DFT results

crystal; space group; method; remark; ΔE_mix vs. Cmmm Mn₂FeGe₃ and Cmmm Mn₂FeSi₃ [meV/atom]
orthorhombic Fe₂Ge₃Mn₄Si₃; #44; HSE12; doubtful: it includes the strain energy of another functional's geometry; 31.83